Ba5Ag2Au5 (space group C2/m)
functional: r²SCAN
Ba-5d N(E_F) per eV per Ba atom: 0.67
Ag-4d N(E_F) per eV per Ag atom: 0.021
Au-5d N(E_F) per eV per Au atom: 0.035

RbFeI3 (space group P63/mmc), spins up-up-down-down
functional: PBEsol
D(E) averaged from about 0.4 eV below to about 0.4 eV above E_F: 0.733 states/eV per atom
maximum atom-resolved spin moment: 3.292 μ_B
ΔE vs. the FM-start solution: -4.903 meV per Fe atom

NbRhGe (space group F-43m), N on Ge's site, in the growth that favours it most
functional: r2SCAN with HSE06 band edges
remark: further charges may be stable
formation energy with the Fermi level at midgap: 5.29 eV

hexagonal La(0001) deposited on rhombohedral SbI3(0001)
functional: r2SCAN+rVV10
d_min (film–substrate): 3.11 Å
interface dipole barrier: -0.921 eV

Ga2GeO5 (space group Cmcm), point defect Cl_O, site 8f at 0 0.05 0.62, in the growth that favours it most
functional: r2SCAN with HSE06 band edges
remark: further charges may be stable
formation energy at the VBM for charge state +1: -0.94 eV
formation energy at the VBM for charge state -1: 8.28 eV

Cs3B3O4(OH)4·2H2O (space group Cmc21)
functional: r²SCAN
E_form: -1.78 eV atom⁻¹

Zr7Ir2Te2 (space group Imm2)
functional: r²SCAN
Zr-4d N(E_F) per eV per Zr atom: 1.11
Ir-5d N(E_F) per eV per Ir atom: 0.35
Te-5s N(E_F) per eV per Te atom: 0.014
Te-5p N(E_F) per eV per Te atom: 0.077

Co2CrO5 (space group C2/c)
functional: r2SCAN+U
calculated E_g (direct): 0.65 eV

ErGa3 (space group Pm-3m)
functional: r²SCAN
shear modulus G: 40.9 GPa
Young's modulus of elasticity: 104 GPa
Poisson ratio (ν): 0.27
theoretical density: 8.41 g/cm3
bulk modulus of elasticity: 76.6 GPa
universal anisotropy index (5G_V/G_R + K_V/K_R − 6): 0.00

Cu3AsO4 (space group P-43m), conduction-band electrons
functional: HSE06 with spin–orbit coupling
thermoelectric power (TEP) at 900 K with doping of 1e+18 per cubic centimetre: -180 μV K⁻¹
thermoelectric power (TEP) at 900 K with doping of 1e+19 per cubic centimetre: -186 μV K⁻¹
thermoelectric power (TEP) at 900 K with doping of 1e+20 per cubic centimetre: -132 μV K⁻¹

Cs2UO2(NO3)4 (space group P21/c)
functional: the Bethe-Salpeter equation (on r2SCAN's bands)
BSE binding energy of the lowest singlet exciton: 2.274 eV
exciton singlet–triplet splitting: 678.1 meV
first bright exciton's oscillator strength in its most strongly absorbed polarisation: 0.5 per nm³
total oscillator strength f_tot of the first bright exciton: 0.15 per nm³
splitting between the lowest singlet and the first non-dark singlet: 163 meV
E(first bright exciton) − E(S_1): 453 meV

ordered InTe0.25Se0.25S0.5 (space group R3m)
functional: r2SCAN+D3(BJ)
lowest optical-branch frequency at the BZ center (negative for an imaginary mode): 17.89 cm^-1

CaCuGe (space group P63/mmc)
functional: r²SCAN
hyperbolic bandwidth: 0.00 eV
mean imaginary part of the interband dielectric function from 800 to 2500 nm: 13

cubic Dy2O3, point defect H_O, in the growth that favours it most
functional: r2SCAN with HSE06 band edges
formation energy with the Fermi level at midgap: -1.20 eV

Ti4FeAu3 (space group P4/mmm), +0.75% biaxial strain in the (110) plane
functional: PBEsol
mean atomic volume: 15.4 Å3/atom

Ta2PtAl3 (space group R-3m)
functional: mBEEF
D(E) averaged from about 0.2 eV below to about 0.2 eV above E_F: 0.410 states/eV per atom

Pb5TeO8 (space group P21/c)
functional: r²SCAN
E_form: -1.27 eV atom⁻¹

ordered Mg0.2Cd0.8Te (space group I-4)
functional: r2SCAN+rVV10
E_form: -0.62 eV atom⁻¹

ordered Hg0.5Cd0.5S (space group Pna21), (100) facet, terminated by HgCdS2 over HgCdS2
functional: r2SCAN+rVV10
mean of the two principal surface stresses (tension positive): 0.1 N/m

Er3Si5(11-21)/Si(001) contact with Se dopant atoms on interfacial Si sites, 1.69×10¹⁴ per cm²
functional: HSE06
remark: another sort of site lies lower; a lone dopant may differ; an idealized interface; the same calculation in r2SCAN failed its lab check
E(Si site, interior of Si) − E(main interface site): 2.76 eV
energy at the substitutional site in the third Si atomic layer relative to the main interface site: 1.84 eV
ΔE vs. main interface site (Si site, Er3Si5 atomic layer 1): 0.00 eV
energy at an interstitial site in the interface with respect to the main interfacial site: -0.12 eV
energy difference ΔE (Si site in the bulk-like region of Er3Si5 minus main interfacial site): 0.16 eV

Ti2SbN (space group P63/mmc)
functional: r²SCAN
electric field gradient (EFG) V_zz at titanium nuclei: 1.48 ×10²¹ V/m²
quadrupole asymmetry parameter for titanium: 0.00
modulus of the titanium nuclear quadrupole coupling e²Qq/h: 8.86 MHz
position of the highest-frequency peak in the titanium NQR spectrum: 1.90 MHz
electric field gradient (EFG) V_zz at antimony nuclei: -21.8 ×10²¹ V/m²
quadrupole asymmetry parameter for antimony: 0.00

Mn3Cr2V(PO4)6 (space group P1)
functional: r2SCAN+U
shear modulus G: 49.6 GPa
Young's modulus of elasticity: 133 GPa
Poisson ratio (ν): 0.34
theoretical density: 3.49 g/cm3
bulk modulus of elasticity: 138 GPa
universal anisotropy index (5G_V/G_R + K_V/K_R − 6): 0.29

cubic InP(110) deposited on zinc-blende ZnTe(110)
functional: r2SCAN+rVV10
separation work: 1.25 J/m²
d_min (film–substrate): 2.33 Å
interface dipole barrier: -0.0463 eV

TiTaMo2 (space group Fm-3m)
functional: r²SCAN
DOS at the Fermi level (SOC included): 1.19 per eV per atom

BaCuCo2Cl8 (space group P-1)
functional: r2SCAN+U+rVV10
E_form: -1.38 eV atom⁻¹

NbZnGa2 (space group P4/mmm)
functional: r²SCAN
E_form: -0.24 eV atom⁻¹

FrAsTeO6 (space group P312)
functional: r²SCAN
electron mass m* in the basal (ab) plane: 0.42 m_0
electron effective mass along c: 0.71 m_0

tetragonal BaNb4O6(001) deposited on monoclinic Ni3Sn4(001), coincidence cell 2
functional: r2SCAN+rVV10
separation work: 1.14 J/m²
d_min (film–substrate): 2.08 Å
work function difference (BaNb4O6 minus Ni3Sn4): -0.984 eV

Ti2VGa (space group P-6m2)
functional: PBEsol+DMFT at 600 K with a fixed double counting, paramagnetic
paramagnetic DMFT band gap: 0.0 eV
mass enhancement m*/m from DFT+DMFT: 1.33
Sommerfeld parameter γ per f.u. in dynamical mean-field theory (DMFT): 5.6 mJ/(mol K²)
largest instantaneous local magnetic moment along one axis from DMFT: 2.06 μ_B
max. long-lived local moment m_z (DMFT, PM phase): 0.64 μ_B

BeCdGe2As4 (space group I-4), free holes
functional: r2SCAN with spin–orbit coupling
remark: The undoped crystal's own electrons and holes change the coefficient by 10 μV/K or more up to 10¹⁸ per cm³ at 600 K and up to 10¹⁹ at 900 K, and the second set's often at heavier doping and lower temperature too. Those values hang on the gap, and on giving electrons and holes the same relaxation time. r2SCAN usually makes a gap too narrow. HSE06 gives these bands a gap of 0.91 eV
thermoelectric power (TEP) at 300 K with doping of 1e+18 per cubic centimetre: 372 μV K⁻¹
thermoelectric power (TEP) at 300 K with doping of 1e+19 per cubic centimetre: 214 μV K⁻¹
thermoelectric power (TEP) at 300 K with doping of 1e+20 per cubic centimetre: 104 μV K⁻¹
thermoelectric power (TEP) at 300 K with doping of 1e+21 per cubic centimetre: 43 μV K⁻¹

BiSbS3 (space group Pnma), (100) facet, terminated by S over Sb, from the bulk band edges
functional: r2SCAN+rVV10
E_vac − E_VBM: 5.73 eV

K2B12F12 (space group C2/c)
functional: r²SCAN
electron band mass: 0.75 m_0